Within r2SCAN, cubic antiperovskite Mg3SbN is found to have a cell volume V of 81.95 Å³, a number of formula units Z of 1 and a volume per atom of 16.39 Å³.
WSe2O in P4/mmm, No. 123 was studied in LDA, where its unit cell volume equals 90.08 Å³ and its number of atoms in the cell equals 4.
CoHfF6 in R-3m, No. 166 was studied in r²SCAN+U, where its cell volume (hexagonal axes) equals 392.9 Å³, its number of atoms in the cell equals 24 and its volume per atom equals 16.37 Å³.
Within MACE-MPA-0+D3(BJ) (machine-learned potential), ordered W0.5Mo0.5S2 in Pmmn, No. 59 is found to have a unit-cell volume of 215.6 Å³ and a number of atoms in the cell of 12.
Within revTPSS, Hf2NS in P63/mmc, No. 194 is found to have a unit-cell volume of 113.3 Å³ and a number of formula units Z of 2.
Within PBEsol, CuZn3Te4 in P-43m, No. 215 is found to have a conventional cell volume of 214.7 Å³ and a number of formula units Z of 1.
Ta2TiRuO8 in P2/m, No. 10 was studied in SevenNet-l3i5 (machine-learned potential), where its volume of the conventional unit cell (Z = 1) equals 138.1 Å³.
Within r²SCAN+D3, SrAlSiH in P-3m1 is found to have a conventional cell volume (Z = 2) of 152.2 Å³.